Simulation summary

PBE+D4 gives Al2AsSb [P3m1] a unit cell volume of 103.8 Å³, a number of formula units Z of 1 and a volume per atom of 25.96 Å³. DFT (PBEsol) gives Sc4TaS2 [Cmcm] a volume of the conventional unit cell (Z = 4) of 546.9 Å³. r2SCAN meta-GGA predicts that AlReO4 [C2/m] has a conventional cell volume (24 atoms) of 233.0 Å³ and a volume per atom of 9.710 Å³. r2SCAN+rVV10 predicts that C16H14O4S2 [P-1] has a conventional cell volume of 727.2 Å³, a number of atoms in the cell of 72 and a volume per atom of 10.10 Å³. r2SCAN meta-GGA predicts that ScPaV2O8 [I-4] has a volume of the conventional unit cell (Z = 2) of 268.8 Å³. r2SCAN meta-GGA predicts that Ba4Nb2O9 [P321] has a volume of the conventional unit cell of 777.1 Å³ and a number of formula units Z of 3. DFT (PBEsol) gives In5P2AsSb2 [I-4m2] a unit cell volume of 589.2 Å³ and a number of formula units Z of 2. HSE06 hybrid DFT gives Zr4TaGe3 [I4/mcm] a cell volume (Z = 4) of 601.4 Å³. SevenNet-l3i5 (machine-learned potential) gives KInP2S6 [Imm2] a cell volume of 569.5 Å³ and a number of atoms in the cell of 20. PBE+U predicts that NiTi2As2O10 [P2_1/c] has a conventional cell volume of 388.2 Å³, a number of formula units Z of 2 and a volume per atom of 12.94 Å³. r2SCAN meta-GGA predicts that Tl3V5O14 [P31m] has a unit cell volume of 348.7 Å³ and a number of atoms in the cell of 22. r2SCAN+rVV10 gives AuCrSe2 [R3m] a unit-cell volume (hexagonal axes) of 247.3 Å³ and a number of formula units Z of 3. HSEsol gives TlAuS2 [Pmmm] a volume of the conventional unit cell of 99.64 Å³ and a number of atoms in the cell of 4. SevenNet-0 (machine-learned potential) predicts that DyAl2Si2 [P-3m1] (remark: not the ground state) has a volume of the conventional unit cell (Z = 1) of 100.7 Å³. SCAN predicts that InBN2 [P3m1] has a conventional cell volume (Z = 1) of 41.70 Å³. PET-OMat-S (machine-learned potential) gives PdNiSn2 [Pmn2_1] a volume of the unit cell (8 atoms) of 147.9 Å³. SevenNet-l3i5 (machine-learned potential) predicts that NiAuSn2 [Pmmn] has a cell volume (Z = 2) of 165.8 Å³ and a volume per atom of 20.73 Å³. DFT (PBEsol) predicts that Mg2Ni2Al [I4/mmm] has a conventional cell volume (10 atoms) of 145.2 Å³. r2SCAN meta-GGA gives TiTaNb2Ir8 [R3m] a cell volume V (hexagonal axes) of 580.0 Å³, a number of atoms in the cell of 36 and a volume per atom of 16.11 Å³. PET-OMat-S (machine-learned potential) gives rocksalt magnesium sulphide a cell volume (Z = 4) of 142.7 Å³. r2SCAN meta-GGA predicts that MnNi2Al2 [I4mm] has a unit cell volume (Z = 2) of 124.7 Å³ and a volume per atom of 12.47 Å³. r2SCAN meta-GGA predicts that LaYMn2Ru2P4 [C222] has a unit-cell volume of 316.5 Å³ and a number of atoms in the cell of 20. DFT (PBEsol) gives SmCuSn [P6_3mc] a cell volume of 134.4 Å³ and a number of atoms in the cell of 6. SevenNet-l3i5 (machine-learned potential) predicts that Cs2CaCl4 [I4/mmm] has a unit cell volume (14 atoms) of 514.5 Å³. SevenNet-l3i5 (machine-learned potential) predicts that KBa2O6I [R-3] has a unit cell volume (hexagonal axes) of 510.8 Å³ and a number of atoms in the cell of 30. r2SCAN meta-GGA predicts that Hf5Ti2B2 [C2/m] has a unit cell volume of 310.3 Å³ and a number of atoms in the cell of 18. DFT-LDA predicts that β-trilithium nitride [P6_3/mmc] has a unit cell volume of 65.63 Å³ and a number of formula units Z of 2. HSE06 hybrid DFT gives CaPdAlSi2 [I-4m2] a conventional cell volume of 175.6 Å³, a number of formula units Z of 2 and a volume per atom of 17.56 Å³. DFT (PBEsol) gives Sr3MgZr4O12 [P-42m] a unit cell volume (Z = 1) of 266.4 Å³. AM05 gives LaIn2 [Fd-3m] a unit cell volume of 632.1 Å³, a number of formula units Z of 8 and a volume per atom of 26.34 Å³. HSE06 hybrid DFT predicts that Cs3NaAu4 [Pm-3m] has a unit cell volume (8 atoms) of 375.1 Å³. r2SCAN meta-GGA predicts that BaMg3Ge8O20 [Pm] has a unit cell volume of 342.1 Å³, a number of formula units Z of 1 and a volume per atom of 10.69 Å³.